Task: estimate the r²SCAN result for La4NPd2 (space group C2/m, #12).
Answer: energy above the ground-state hull 40 meV atom⁻¹, E_coh 5.00 eV/atom, DOS at the Fermi level 0.68 per eV per atom, bare Sommerfeld coefficient 11.27 mJ/(mol K²) and theoretical density 7.35 g/cm^3

Q: What does r²SCAN give for Mo5SnV6 (space group Immm, #71)?
A: The energy above the ground-state hull is 26 meV atom⁻¹, the E_coh is 5.07 eV/atom, the DOS at the Fermi level is 0.70 per eV per atom, the bare Sommerfeld coefficient is 19.8 mJ/(mol K²), the theoretical density is 8.50 g/cm^3 and the formation energy per atom including spin-orbit coupling is -0.117 eV/atom.

Task: estimate the r²SCAN result for La2NiPdGe4 (space group Amm2).
Answer: energy above the ground-state hull 2 meV atom⁻¹, E_coh 4.86 eV/atom, DOS at the Fermi level 0.42 per eV per atom, bare Sommerfeld coefficient 8.00 mJ/(mol K²) and theoretical density 7.52 g/cm^3

Task: estimate the r²SCAN result for CrNb3Ru2 (space group P4/mmm, #123).
Answer: energy above the ground-state hull 58 meV atom⁻¹, E_coh 6.08 eV/atom, DOS at the Fermi level 0.55 per eV per atom, bare Sommerfeld coefficient 7.86 mJ/(mol K²) and theoretical density 9.58 g/cm^3

Q: What does r²SCAN give for FeGa12Sc4 (space group Im-3m, #229)?
A: The energy above the ground-state hull is 15 meV atom⁻¹, the E_coh is 3.70 eV/atom, the DOS at the Fermi level is 0.31 per eV per atom, the bare Sommerfeld coefficient is 12.6 mJ/(mol K²) and the theoretical density is 6.28 g/cm^3.

Q: What does r²SCAN give for Pt2Sr2Zn (space group C2/c, #15)?
A: The energy above the ground-state hull is 0.0 meV atom⁻¹, the E_coh is 4.13 eV/atom, the DOS at the Fermi level is 0.34 per eV per atom, the bare Sommerfeld coefficient is 4.00 mJ/(mol K²), the theoretical density is 8.90 g/cm^3 and the formation energy per atom including spin-orbit coupling is -0.809 eV/atom.

Q: What does r²SCAN give for Al2CoCuPt2Ti2 (space group P-4m2, #115)?
A: The energy above the ground-state hull is 0.0 meV atom⁻¹, the E_coh is 5.39 eV/atom, the DOS at the Fermi level is 0.23 per eV per atom, the bare Sommerfeld coefficient is 4.32 mJ/(mol K²), the theoretical density is 9.73 g/cm^3 and the formation energy per atom including spin-orbit coupling is -0.818 eV/atom.

Task: estimate the r²SCAN result for CaLaSi4 (space group I-4m2, #119).
Answer: energy above the ground-state hull 0.0 meV atom⁻¹, E_coh 4.68 eV/atom, DOS at the Fermi level 0.31 per eV per atom, bare Sommerfeld coefficient 4.32 mJ/(mol K²) and theoretical density 3.77 g/cm^3

Task: estimate the r²SCAN result for Ga3La2SnZn4 (space group P-4m2, #115).
Answer: energy above the ground-state hull 21 meV atom⁻¹, E_coh 3.10 eV/atom, DOS at the Fermi level 0.31 per eV per atom, bare Sommerfeld coefficient 7.2 mJ/(mol K²), theoretical density 7.06 g/cm^3 and formation energy per atom including spin-orbit coupling -0.546 eV/atom

Task: estimate the r²SCAN result for Ca5ScZn6 (space group Cmmm, #65).
Answer: energy above the ground-state hull 36 meV atom⁻¹, E_coh 2.18 eV/atom, DOS at the Fermi level 0.59 per eV per atom, bare Sommerfeld coefficient 16.8 mJ/(mol K²) and theoretical density 3.80 g/cm^3

Task: estimate the r²SCAN result for Sc8Rh2Al (space group Imm2).
Answer: energy above the ground-state hull 60 meV atom⁻¹, E_coh 4.71 eV/atom, DOS at the Fermi level 0.68 per eV per atom, bare Sommerfeld coefficient 17.6 mJ/(mol K²) and theoretical density 4.27 g/cm^3

Q: What does r²SCAN give for AgMg2Pd3 (space group P4/mmm, #123)?
A: The energy above the ground-state hull is 16 meV atom⁻¹, the E_coh is 3.63 eV/atom, the DOS at the Fermi level is 0.24 per eV per atom, the bare Sommerfeld coefficient is 3.36 mJ/(mol K²) and the theoretical density is 8.37 g/cm^3.